{"compound": "Nb4W4Mo3", "space_group": "C2/m", "method": "DFT-r2SCAN", "bulk modulus [GPa]": 252}